First-principles data

crystal & symmetry & theory & magnetic moment per atom [Bohr magnetons per atom] \\
\hline
Zr$_2$SnN & #194 & DFT-PBEsol & 0.00 \\